rhombohedral intermetallic Y2MgCu9 [No. 166]
functional: r²SCAN
PDOS(EF) of yttrium 4d orbitals per eV per atom of Y: 1.05
PDOS(EF) of copper 3d orbitals per eV per atom of Cu: 0.11

Ho3CuGeS7 [P63]
functional: r²SCAN
remark: 4f levels left out
energy above the hull (EAH): 0.0 meV per atom
crystal density: 5.87 g/cm^3

orthorhombic intermetallic Pd2In2Sn [No. 59]
functional: r²SCAN
atomic volume: 20.4 Å3/atom

fluorite-type cobalt disilicide [No. 225], calculated at 300 K
functional: r²SCAN
ω at 50% κph accumulation: 133 1/cm
ω at 90% κph accumulation: 300 1/cm